Calculated properties

Formula, Symmetry, System, Functional, Result, measured
Ir2CsSb2, #139, 121Sb nuclear gamma resonance (NGR) spectrum, r2SCAN+rVV10, isomer shift against InSb (Sb) 0.82 mm/s; quadrupole coupling (Sb) 4.59 mm/s; field gradient Vzz (Sb) -10.5 ×10²¹ V/m²; field gradient's asymmetry (Sb) 0.00, -
Ce4ZrO10, R-3m, -, r2SCAN shifted to the HSE06 gap, onset of direct absorption at 1 per μm 3.48 eV; calculated onset above band gap 0.16 eV; onset of direct absorption at 10 per μm 3.81 eV; direct absorption at 589 nm 0.00 per μm; efficiency of an ideal solar cell 0.5 μm thick by direct absorption 1.3 %, -
Na2BiSbO4, C2, -, HSE06, calculated least direct gap 2.03 eV, -
W2TaSe4S2, #160, -, r2SCAN+rVV10, states at Fermi level with spin-orbit coupling 0.28 per eV per atom, -
GeSi7, #215, "carriers: holes, per-atom: 0.1", PBEsol, superconducting temperature with 0.1 holes per atom 0.4 K; superconducting temperature by anisotropic theory with 0.1 holes per atom 0.4 K; electron-phonon coupling λ with 0.1 holes per atom 0.35; logarithmic mean energy of the phonons that couple with 0.1 holes per atom 27.4 meV, -
Y3LuNi4Sb4, P-43m, -, PBEsol, formation energy -0.93 eV/atom, -
La4Pt7, C222, -, r2SCAN, plasma frequency 2.44 eV; rms Fermi velocity 3.15 ×10⁵ m/s; resistivity times mean free path 27.8 ×10⁻¹⁶ Ω m²; lowest plasma frequency 2.08 eV; highest plasma frequency 2.87 eV; resistivity times mean free path along best axis 19.1 ×10⁻¹⁶ Ω m², -
Cu4Rh2La, #139, -, r2SCAN, nearest neighbours (Cu–Cu) 2.46 Å; nearest neighbours (Rh–Rh) 2.57 Å; nearest neighbours (La–Cu) 2.81 Å, -
Ga4Rh3Mn, #123, -, r2SCAN, magnetisation 0.29 T; spin polarisation at Fermi level 1 %, -
Pm-3m LaB6(111) on P-31m InSiTe3(0001), -, -, r2SCAN+rVV10, shortest distance across 3.15 Å; interface dipole -0.954 eV, -
VPrO4, #141, -, r2SCAN, hole mass (in the ab plane) 3.4 m_e; hole mass (along c) 7.1 m_e, -
Sr2AlNbO6, Fm-3m, "Li on Sr's site, in the growth that favours it most", r2SCAN with HSE06 band edges, formation energy with Fermi level at valence band top (charge +1) 2.37 eV; formation energy with Fermi level at valence band top (charge 0) 2.52 eV; formation energy with Fermi level at valence band top (charge -1) 2.96 eV, -
CuCd4Se5, I-4, -, r2SCAN, logarithmic mean energy of the phonons that couple in r2SCAN 7.0 meV; product of λ and the phonons' mean square energy in r2SCAN 36 meV², -
CoF2, #60, -, r2SCAN+U, energy above hull 14 meV/atom; density 4.65 g/cm³, CoF2 (P42/mnm): density = 4.46 g/cm³ (298 K)
AlNiFrF6, #74, absolute temperature 600 K, r2SCAN+U, lattice thermal conductivity (a) 1.8 W/(m K); lattice thermal conductivity (b) 1.2 W/(m K); lattice thermal conductivity (c) 1.1 W/(m K), -
ScBi3S3Te3, #6, -, r2SCAN+D3(BJ)-ATM, volume 29.6 Å³/atom, -